Calculated properties

intermetallic MoPd5Ag2 (space group #139) was studied in PBEsol+DMFT, where its Sommerfeld constant equals 24.000 mJ/(mol K²).

the iron nickel zinc carbide Fe2NiZnC (space group #123) was studied in PBEsol+DMFT, where its Sommerfeld constant equals 60.70 mJ/(mol K²).

Within PBEsol+DMFT, the zirconium niobium carbide ZrNbC (space group #189) is found to have a Sommerfeld constant of 7.179 mJ/(mol K²).

Within PBEsol+DMFT, intermetallic TiNb2Mo3 (space group #65) (biaxially strained by +1.5% in the (010) plane, cell otherwise fixed) is found to have a Sommerfeld constant of 18.600 mJ/(mol K²).

Ti4C2GeAl (space group P-6m2) was studied in PBEsol+DMFT, where its Sommerfeld constant equals 7.576 mJ/(mol K²).

Within PBEsol+DMFT, the strontium palladium oxide Sr2Pd3O5 (space group #65) is found to have a Sommerfeld constant of 2.53 mJ/(mol K²).

the palladium niobium selenide PdNb2Se6 (space group #12) (-1.5% (100) biaxial strain) was studied in PBEsol+DMFT, where its Sommerfeld constant equals 5.004 mJ/(mol K²).

ZrTi2Ir (space group Ama2) was studied in PBEsol+DMFT, where its Sommerfeld constant equals 18.740 mJ/(mol K²).

Within PBEsol+DMFT, Sr2IrRuFe2Si4 (space group #21) is found to have a Sommerfeld constant of 38.16 mJ/(mol K²).

the intermetallic VCoPtPd (100) surface (space group #119) (t_film = 3.7 Å) was studied in PBEsol+DMFT, where its Sommerfeld constant equals 27.880 mJ/(mol K²).

FeCo3 (space group Pmmn) was studied in PBEsol+DMFT, where its Sommerfeld constant equals 47.36 mJ/(mol K²).

Within PBEsol+DMFT, the gold nickel antimonide Au5NiSb (space group #123) (cell parameters taken from Au5NiAs) is found to have a Sommerfeld constant of 13.986 mJ/(mol K²).

intermetallic Hf2NiGa3 (space group #166) was studied in PBEsol+DMFT, where its Sommerfeld constant equals 9.744 mJ/(mol K²).

intermetallic TiV2Mn (space group #71) was studied in PBEsol+DMFT, where its Sommerfeld constant equals 13.384 mJ/(mol K²).

Within PBEsol+DMFT, NbIrAgAl (space group P42/mmc) is found to have a Sommerfeld constant of 5.656 mJ/(mol K²).

ordered Zr0.5Ti0.5SeTe (space group #156) was studied in PBEsol+DMFT, where its Sommerfeld constant equals 2.325 mJ/(mol K²).

Within PBEsol+DMFT, intermetallic Fe3Sn2 (space group #166) (+1.5% (0001) biaxial strain) is found to have a Sommerfeld constant of 124.25 mJ/(mol K²).

Within PBEsol+DMFT, TiMoS2Se2 (space group P3m1) is found to have a Sommerfeld constant of 2.538 mJ/(mol K²).

intermetallic Co5Ni (space group #65) was studied in PBEsol+DMFT, where its Sommerfeld constant equals 104.46 mJ/(mol K²).

intermetallic Co2Ni3Ag (space group #123) was studied in PBEsol+DMFT, where its Sommerfeld constant equals 154.32 mJ/(mol K²).

intermetallic Ti6CdCu2 (space group #69) was studied in PBEsol+DMFT, where its Sommerfeld constant equals 17.748 mJ/(mol K²).

Within PBEsol+DMFT, intermetallic Ti2CoCuAl4 (space group #166) is found to have a Sommerfeld constant of 19.368 mJ/(mol K²).

intermetallic VRuIrPt (space group #47) (cell parameters taken from VFeIrPt) was studied in PBEsol+DMFT, where its Sommerfeld constant equals 5.500 mJ/(mol K²).

CoPdNi4 (space group C2/m) was studied in PBEsol+DMFT, where its Sommerfeld constant equals 161.34 mJ/(mol K²).

Within PBEsol+DMFT, intermetallic Ni5Sn (space group #65) is found to have a Sommerfeld constant of 28.860 mJ/(mol K²).

the niobium vanadium carbide NbV3C4 (space group #221) was studied in PBEsol+DMFT, where its Sommerfeld constant equals 12.104 mJ/(mol K²).

Within PBEsol+DMFT, intermetallic ZrPd2Ga (space group #194) is found to have a Sommerfeld constant of 7.380 mJ/(mol K²).

Within PBEsol+DMFT, intermetallic Ni8Cu3 (space group #12) is found to have a Sommerfeld constant of 146.3 mJ/(mol K²).

PdAsO4 (space group #109) was studied in PBEsol+DMFT, where its Sommerfeld constant equals 12.576 mJ/(mol K²).

Co3PtSe4S4 (space group C2/m) (on the lattice of Co3NiSe4S4) was studied in PBEsol+DMFT, where its Sommerfeld constant equals 18.47 mJ/(mol K²).

Within PBEsol+DMFT, intermetallic HfNiAuAl (space group #164) is found to have a Sommerfeld constant of 5.012 mJ/(mol K²).

the VZrCN (11-20) surface (space group #166) (t_film = 4.6 Å) was studied in PBEsol+DMFT, where its Sommerfeld constant equals 3.492 mJ/(mol K²).